Computed values

crystal; space group; functional; remark; result
Ni3SiO5; R-3m, rhombohedral; r²SCAN+U; -; unit cell volume (hexagonal axes, Z = 12) 1089 Å³
Sc2SnTe4; Pnma; r2SCAN; -; volume of the unit cell (Z = 4) 861.6 Å³
Ca2Y2Te5; R-3m; r²SCAN+rVV10; -; unit-cell volume (hexagonal axes, Z = 3) 910.2 Å³
La3Ti2N6; I4/mmm; r2SCAN; -; "unit cell volume 320.1 Å³; number of formula units Z 2"
SrCoB2O6; R-3, rhombohedral; r²SCAN+U; -; "unit cell volume (hexagonal axes) 321.3 Å³; number of formula units Z 3"
Fe2P2O7; C2/m, monoclinic; CHGNet 0.3.0 (machine-learned potential); doubtful: it relaxed to a cell whose proportions differ from the given one's by over 8%; unit cell volume (22 atoms) 252.1 Å³
Cu3Ni3Rh; Cm, monoclinic; r2SCAN; -; "volume of the unit cell 162.0 Å³; number of atoms in the cell 14"
Hf3SiO8; I-42m, tetragonal; SevenNet-0 (machine-learned potential); -; volume of the conventional unit cell (Z = 2) 256.2 Å³
Hf2Ta3Nb2C7; I4mm; PBEsol; -; "conventional cell volume (28 atoms) 316.1 Å³; volume per atom 11.29 Å³"
Sn7Ni4Sr4Si; Cm, monoclinic; PBEsol; -; "volume of the conventional unit cell 735.0 Å³; number of atoms in the cell 32"
ScTe; P63/mmc, hexagonal; PBEsol; -; "unit cell volume 194.8 Å³; number of formula units Z 4"
AmLaN2; R-3m, rhombohedral; r2SCAN; -; "volume of the conventional unit cell (hexagonal axes) 203.3 Å³; number of atoms in the cell 12; volume per atom 16.94 Å³"
LuB12; Fm-3m, cubic; r²SCAN+rVV10; -; unit-cell volume (Z = 4) 411.1 Å³
PbMgO3; R3c, rhombohedral; MACE-MPA-0+D3(BJ) (machine-learned potential); -; "cell volume V (hexagonal axes) 366.0 Å³; number of atoms in the cell 30"
AlB; P63/mmc, hexagonal; r²SCAN+rVV10; -; unit-cell volume (8 atoms) 84.08 Å³
AgNa3Br3I; Cm, monoclinic; r²SCAN+SOC; -; conventional cell volume (Z = 2) 569.5 Å³